Simulation summary

CsH2PO2 in Pnma, O 1s core level; HSE06; binding energy relative to the valence band maximum: 527.39 eV
hexagonal Ba3AlN3 in P63/m, #176; HSE06; magnetic moment per atom: 0.00 μB/atom
Zn6SSe2Te3 in Pm, -3% biaxial strain in the (001) plane; HSE06@PBE; calculated energy gap: 1.80 eV
rock-salt lanthanum phosphide; HSE06 + SOC; CBM effective mass: 0.14 m_e
Sr2ZnTl2Sn in P3m1; r2SCAN; ΔE vs. competing phases: 55 meV atom⁻¹; DOS(E_F): 0.14 per eV per atom
monoclinic Sc3Hf2TaN6 in C2/m, #12; r2SCAN; N 2p orbital occupancy per atom: 4.2; occupied N 2p band centre relative to E_F: -5.24 eV
D022 VNi3, (101) facet, top layer half a layer of Ni, then Ni and V; r2SCAN; work function: 4.65 eV
tetragonal LaZn2Si2 in P4/mmm, #123; r2SCAN; spectral width of the hyperbolic regime: 0.00 eV; average interband contribution to Im(ε) in the 800–2500 nm range: 30
chlorine at an interfacial interstitial position in the ScSi(010)/Si(001) contact, 1.69·10¹⁴ at./cm²; HSE06 (remark: another sort of site lies lower; a lone dopant may differ; an idealized interface; the same calculation in r2SCAN failed its lab check); site energy inside ScSi with respect to that inside Si: -1.70 eV
monoclinic Cs2H6TeO6Cl2 in P21/c, #14; r2SCAN; pressure dependence ∂ν_i/∂P of the highest-frequency vibration: -19.4 cm-1/GPa; γ_i of the highest-frequency mode: -0.10; lowest Grüneisen parameter among modes from 50 cm-1 upward: -0.15; bulk modulus of elasticity: 19 GPa
tetragonal YMgGa6 in P4/mmm, #123; r2SCAN; L* value: 91; colour parameter a*: 0.00; color parameter b*: 0.00; chroma in the CIE L*a*b* colour space: 0.00
monoclinic Ti6C3N2 in C2/m, #12; r2SCAN (remark: metallic, and in good metals electrons carry most of the heat); Wiedemann–Franz estimate of κ_e at T = 300 K: 37 W m⁻¹ K⁻¹; Pugh's ratio B/G: 1.34; longitudinal sound velocity: 9.62 km/s; transverse sound velocity: 5.89 km/s; average sound velocity: 6.50 km/s; Θ_D: 877 K; minimum lattice thermal conductivity κ_min: 2.4 W m⁻¹ K⁻¹